Computed values

[r2SCAN with HSE06's shift] ZTO glass (Sn:Zn = 58:42) (remark: a learned potential made the glass): real part of the refractive index at 633 nm = 2.092
[r2SCAN with HSE06's shift] Si0.544C0.114N0.342:H glass (21 at.% H, ρ = 2.401 g/cm³) (remark: a learned potential made the glass; this method failed a lab check: refractive index): real part of the refractive index at 633 nm = 2.512
[r2SCAN with HSE06's shift] gallium silicon oxide glass (Ga0.78Si0.22O1.61) (remark: a learned potential made the glass): real part of the refractive index at 633 nm = 1.764